We ran PET-OMat-S (machine-learned potential) on cubic diamond (C) and found that its cell volume (8 atoms) is 45.64 Å³.
We ran r2SCAN on Mn$_{3}$FeB$_{2}$C$_{2}$ (Pm) and found that its cell volume (Z = 1) is 68.87 Å³.
When PdSi (P2$_{1}$3) is calculated with PBE, the cell volume is 116.7 Å³ and the number of formula units Z is 4.
We ran PET-OMat-S (machine-learned potential) on rocksalt PbSe and found that its cell volume (Z = 4) is 240.4 Å³.
When UHf$_{3}$Se$_{8}$ (C2/m) is calculated with r²SCAN+rVV10, the cell volume (24 atoms) is 649.7 Å³.
We ran PBEsol on CuTiS$_{2}$ (R-3m) and found that its cell volume (hexagonal axes) is 207.6 Å³, its number of atoms in the cell is 12 and its volume per atom is 17.30 Å³.
When Sc3HfCu8 (R3m) is calculated with LDA, the cell volume (hexagonal axes) is 500.4 Å³ and the number of formula units Z is 3.
When Y$_{2}$C$_{6}$Sb (P-3m1) is calculated with r²SCAN+rVV10, the cell volume (Z = 1) is 127.3 Å³.
When Sn$_{3}$SiGe$_{4}$ (P-43m) is calculated with PET-OMat-S (machine-learned potential), the cell volume is 222.5 Å³ and the number of formula units Z is 1.
When Cd$_{4}$SnSiO$_{8}$ (P2/m) is calculated with PBE, the cell volume is 173.0 Å³, the number of atoms in the cell is 14 and the volume per atom is 12.36 Å³.
When CaZnAsF (P4/nmm) is calculated with r²SCAN+rVV10, the cell volume is 136.4 Å³, the number of formula units Z is 2 and the volume per atom is 17.05 Å³.
We ran PET-OMat-S (machine-learned potential) on NpP (Fm-3m) and found that its cell volume is 175.8 Å³, its number of formula units Z is 4 and its volume per atom is 21.98 Å³.
We ran MACE-MPA-0+D3(BJ) (machine-learned potential) on LiLaSn2O6 (Fm-3m) and found that its cell volume (Z = 4) is 525.5 Å³.
When NaLiIr$_{2}$O$_{4}$ (P2/m) is calculated with MACE-MPA-0 (machine-learned potential), the cell volume is 87.13 Å³, the number of formula units Z is 1 and the volume per atom is 10.89 Å³.
We ran PET-OMat-S (machine-learned potential) on Pb$_{2}$Mg$_{3}$S$_{4}$Se (Imm2) and found that its cell volume is 569.2 Å³ and its number of formula units Z is 2.
When Ba$_{2}$ZrSnO$_{6}$ (Fm-3m) is calculated with WC, the cell volume is 579.3 Å³ and the number of atoms in the cell is 40.
When PbMgSSe (R3m) is calculated with PBEsol, the cell volume (hexagonal axes) is 274.8 Å³ and the number of formula units Z is 3.
We ran PBE+D3(BJ) on Ag$_{2}$Ga$_{2}$SSe$_{3}$ (P3m1) and found that its cell volume is 197.6 Å³ and its number of formula units Z is 1.
We ran r2SCAN on RbNiRhS3 (P21/m) and found that its cell volume (Z = 2) is 253.6 Å³.
When CaLaAlGeO$_{6}$ (Pc) is calculated with r2SCAN, the cell volume is 214.0 Å³, the number of atoms in the cell is 20 and the volume per atom is 10.70 Å³.
When HfZr$_{2}$TiO$_{8}$ (P-42m) is calculated with vdW-DF3-opt2, the cell volume is 130.0 Å³ and the number of formula units Z is 1.
When Au$_{2}$AgIn (C2/m) is calculated with PBEsol, the cell volume (8 atoms) is 142.6 Å³.
We ran rVV10 on GaB$_{3}$N$_{2}$As$_{2}$ (Pmm2) and found that its cell volume is 117.5 Å³ and its number of formula units Z is 1.
We ran r²SCAN+rVV10 on Ge3As2P (C2/m) and found that its cell volume (24 atoms) is 547.9 Å³ and its volume per atom is 22.83 Å³.
When SbAl$_{3}$BAs$_{5}$ (R3m) is calculated with r2SCAN, the cell volume (hexagonal axes) is 684.0 Å³, the number of atoms in the cell is 30 and the volume per atom is 22.80 Å³.
When Bi$_{2}$Sb$_{6}$Se$_{5}$STe$_{6}$ (Pm) is calculated with MACE-MPA-0+D3(BJ) (machine-learned potential), the cell volume is 584.9 Å³ and the number of formula units Z is 1.
When C$_{11}$H$_{13}$NO$_{2}$ (C2) is calculated with r²SCAN+rVV10, the cell volume is 896.4 Å³ and the number of atoms in the cell is 108.
We ran PBEsol on Ti$_{5}$Fe$_{4}$Ir (P4/mmm) and found that its cell volume is 128.6 Å³ and its number of formula units Z is 1.
When Co$_{3}$Ni$_{2}$ (P4/mmm) is calculated with HSE06, the cell volume is 111.5 Å³ and the number of atoms in the cell is 10.
We ran PBE on β-Mg$_{2}$Si and found that its cell volume is 258.2 Å³ and its number of formula units Z is 4.
We ran r2SCAN on ThFeCH (P4$_{2}$/mmc) and found that its cell volume is 105.0 Å³ and its number of atoms in the cell is 8.
When Li$_{2}$O (Fm-3m) is calculated with PBEsol, the cell volume (Z = 4) is 96.43 Å³.